DFT results

Zr4CN2 [I4/mmm]; DFT-LDA; conventional cell volume (14 atoms) 189.9 Å³; volume per atom 13.56 Å³
orthorhombic calcium stannate; MS2; unit-cell volume (Z = 4) 250.8 Å³